DFT results

According to AM05, PbGeSi6 in R3m has a volume of the unit cell (hexagonal axes, Z = 3) of 544.4 Å³.